DFT results

r2SCAN meta-GGA run on Au5CaGe2 (Immm, #71) finished: abs. cross section per particle volume (small sphere in water, 400–700 nm) = 20 μm²/μm³, abs. cross section per particle volume (small sphere in water, 700–1350 nm) = 5.5 μm²/μm³
r2SCAN meta-GGA run on La2IrPt3Ga4 (P-4m2) finished: abs. cross section per particle volume (small sphere in water, 400–700 nm) = 20 μm²/μm³, abs. cross section per particle volume (small sphere in water, 700–1350 nm) = 5.5 μm²/μm³
r2SCAN meta-GGA run on La2MgAl2 (Cmmm) finished: abs. cross section per particle volume (small sphere in water, 400–700 nm) = 19 μm²/μm³, abs. cross section per particle volume (small sphere in water, 700–1350 nm) = 4.7 μm²/μm³
r2SCAN meta-GGA run on AlMgLa2O6 (R-3, #148) finished: abs. cross section per particle volume (small sphere in water, 400–700 nm) = 2.8 μm²/μm³, abs. cross section per particle volume (small sphere in water, 700–1350 nm) = 22 μm²/μm³
r2SCAN meta-GGA run on Mn3Ti2Si (P63/mmc, #194) finished: abs. cross section per particle volume (small sphere in water, 400–700 nm) = 12 μm²/μm³, abs. cross section per particle volume (small sphere in water, 700–1350 nm) = 3.7 μm²/μm³
r2SCAN meta-GGA run on Zr3CTe3 (P21/m) finished: abs. cross section per particle volume (small sphere in water, 400–700 nm) = 13 μm²/μm³, abs. cross section per particle volume (small sphere in water, 700–1350 nm) = 6.2 μm²/μm³
r2SCAN meta-GGA run on Zr2Se (P4/nmm, #129) finished: abs. cross section per particle volume (small sphere in water, 400–700 nm) = 16 μm²/μm³, abs. cross section per particle volume (small sphere in water, 700–1350 nm) = 5.5 μm²/μm³
r2SCAN meta-GGA run on CuPd2Mo (P4/mmm, #123) finished: abs. cross section per particle volume (small sphere in water, 400–700 nm) = 9.8 μm²/μm³, abs. cross section per particle volume (small sphere in water, 700–1350 nm) = 4.1 μm²/μm³
r2SCAN meta-GGA run on PdGeSb (P21/c) finished: abs. cross section per particle volume (small sphere in water, 400–700 nm) = 8.9 μm²/μm³, abs. cross section per particle volume (small sphere in water, 700–1350 nm) = 2.9 μm²/μm³
r2SCAN+rVV10 run on ZnSrSb2 (I4/mmm, #139) finished: abs. cross section per particle volume (small sphere in water, 400–700 nm) = 8.3 μm²/μm³, abs. cross section per particle volume (small sphere in water, 700–1350 nm) = 11 μm²/μm³
r2SCAN meta-GGA run on Zn16MgCa2 (R3m, #160) finished: abs. cross section per particle volume (small sphere in water, 400–700 nm) = 9.4 μm²/μm³, abs. cross section per particle volume (small sphere in water, 700–1350 nm) = 3.7 μm²/μm³
r2SCAN meta-GGA run on GaPt3 (I4/mcm, #140) finished: abs. cross section per particle volume (small sphere in water, 400–700 nm) = 11 μm²/μm³, abs. cross section per particle volume (small sphere in water, 700–1350 nm) = 4.5 μm²/μm³
r2SCAN meta-GGA run on Ni5ZrP2 (Immm, #71) finished: abs. cross section per particle volume (small sphere in water, 400–700 nm) = 17 μm²/μm³, abs. cross section per particle volume (small sphere in water, 700–1350 nm) = 5.9 μm²/μm³
r2SCAN meta-GGA run on Al2Au3Ca2 (Cmcm, #63) finished: abs. cross section per particle volume (small sphere in water, 400–700 nm) = 24 μm²/μm³, abs. cross section per particle volume (small sphere in water, 700–1350 nm) = 5.8 μm²/μm³
r2SCAN meta-GGA run on Y3Ir2In3 (P-62m) finished: abs. cross section per particle volume (small sphere in water, 400–700 nm) = 20 μm²/μm³, abs. cross section per particle volume (small sphere in water, 700–1350 nm) = 4.8 μm²/μm³
r2SCAN meta-GGA run on AuPt2Ca2 (C2/c, #15) finished: abs. cross section per particle volume (small sphere in water, 400–700 nm) = 18 μm²/μm³, abs. cross section per particle volume (small sphere in water, 700–1350 nm) = 7.1 μm²/μm³
r2SCAN+U run on cubic Rh2CuO4 finished: abs. cross section per particle volume (small sphere in water, 400–700 nm) = 8.4 μm²/μm³, abs. cross section per particle volume (small sphere in water, 700–1350 nm) = 7.0 μm²/μm³
r2SCAN meta-GGA run on Y2MnGaC (P4/mmm) finished: abs. cross section per particle volume (small sphere in water, 400–700 nm) = 16 μm²/μm³, abs. cross section per particle volume (small sphere in water, 700–1350 nm) = 5.7 μm²/μm³
r2SCAN meta-GGA run on Ag2KCs2F7 (I4/mmm, #139) finished: abs. cross section per particle volume (small sphere in water, 400–700 nm) = 6.1 μm²/μm³, abs. cross section per particle volume (small sphere in water, 700–1350 nm) = 44 μm²/μm³